DFT results

When Ba2Sb2Se5 in P21, #4 is calculated with r2SCAN+rVV10, the energy separation between the two highest valence bands is 0.13 eV.